- zirconium iron germanide (ZrFe$_{3}$Ge$_{2}$) (P6$_{3}$/mmc): r²SCAN EFG tensor eigenvalue V$_{zz}$ for Zr -4.57 ×10²¹ V/m², quadrupole asymmetry parameter for zirconium 0.00, unsigned quadrupole coupling constant (QCC) of Zr 19.5 MHz, highest Zr NQR frequency 5.84 MHz, EFG tensor eigenvalue V$_{zz}$ for Ge 3.69 ×10²¹ V/m², quadrupole asymmetry parameter for germanium 0.00
- ZrPSe (Immm): r²SCAN EFG tensor eigenvalue V$_{zz}$ for Se -2.14 ×10²¹ V/m², quadrupole asymmetry parameter for selenium 0.77
- Ba2SrIn3 (Cmmm): r²SCAN EFG tensor eigenvalue V$_{zz}$ for Sr 1.81 ×10²¹ V/m², quadrupole asymmetry parameter for strontium 0.15, unsigned quadrupole coupling constant (QCC) of Sr 13.4 MHz, highest Sr NQR frequency 2.23 MHz
- scandium zirconium titanium nitride (ScZr$_{2}$TiN$_{4}$) (P2/m): r²SCAN EFG tensor eigenvalue V$_{zz}$ for Sc 0.44 ×10²¹ V/m², quadrupole asymmetry parameter for scandium 0.33, unsigned quadrupole coupling constant (QCC) of Sc 2.31 MHz, highest Sc NQR frequency 0.490 MHz, EFG tensor eigenvalue V$_{zz}$ for Ti -0.48 ×10²¹ V/m², quadrupole asymmetry parameter for titanium 0.53
- C$_{17}$H$_{14}$NOP (P$\bar{1}$): r2SCAN+rVV10 EFG tensor eigenvalue V$_{zz}$ for P -13.1 ×10²¹ V/m², quadrupole asymmetry parameter for phosphorus 0.16, EFG tensor eigenvalue V$_{zz}$ for O -12.5 ×10²¹ V/m², quadrupole asymmetry parameter for oxygen 0.79, unsigned quadrupole coupling constant (QCC) of O 7.71 MHz, highest O NQR frequency 2.11 MHz
- intermetallic TiPt$_{2}$Al$_{2}$ (Pmmn): r²SCAN EFG tensor eigenvalue V$_{zz}$ for Ti -2.44 ×10²¹ V/m², quadrupole asymmetry parameter for titanium 0.42, unsigned quadrupole coupling constant (QCC) of Ti 14.6 MHz, highest Ti NQR frequency 3.07 MHz
- SrIr2Al9 (P6/mmm): r²SCAN EFG tensor eigenvalue V$_{zz}$ for Sr -1.87 ×10²¹ V/m², quadrupole asymmetry parameter for strontium 0.00, unsigned quadrupole coupling constant (QCC) of Sr 13.8 MHz, highest Sr NQR frequency 2.30 MHz
- barium gold gallium silicide (Ba$_{2}$Au$_{4}$Ga$_{3}$Si) (P$\bar{4}$m2): r²SCAN EFG tensor eigenvalue V$_{zz}$ for Ba 0.91 ×10²¹ V/m², quadrupole asymmetry parameter for barium 0.88, unsigned quadrupole coupling constant (QCC) of Ba 5.19 MHz, highest Ba NQR frequency 2.91 MHz, EFG tensor eigenvalue V$_{zz}$ for Si -2.72 ×10²¹ V/m², quadrupole asymmetry parameter for silicon 0.00
- sodium thallium bromide (NaTlBr$_{2}$) (R$\bar{3}$m): r2SCAN+rVV10 EFG tensor eigenvalue V$_{zz}$ for Br 2.02 ×10²¹ V/m², quadrupole asymmetry parameter for bromine 0.00, unsigned quadrupole coupling constant (QCC) of Br 15.1 MHz, highest Br NQR frequency 7.56 MHz
- Ca5Zn4Ge (P4/mmm): r²SCAN EFG tensor eigenvalue V$_{zz}$ for Ge -5.39 ×10²¹ V/m², quadrupole asymmetry parameter for germanium 0.00, unsigned quadrupole coupling constant (QCC) of Ge 25.5 MHz, highest Ge NQR frequency 4.26 MHz
- cesium sodium americium bromide (Cs$_{2}$NaAmBr$_{6}$) (Fm$\bar{3}$m): r2SCAN+rVV10 EFG tensor eigenvalue V$_{zz}$ for Cs -0.27 ×10²¹ V/m², quadrupole asymmetry parameter for cesium 0.00, unsigned quadrupole coupling constant (QCC) of Cs 0.022 MHz, highest Cs NQR frequency 0.005 MHz, EFG tensor eigenvalue V$_{zz}$ for Na -0.012 ×10²¹ V/m², quadrupole asymmetry parameter for sodium 0.00
- Rh2Ga (P63/mmc): r²SCAN EFG tensor eigenvalue V$_{zz}$ for Ga 2.68 ×10²¹ V/m², quadrupole asymmetry parameter for gallium 0.00, unsigned quadrupole coupling constant (QCC) of Ga 11.1 MHz, highest Ga NQR frequency 5.55 MHz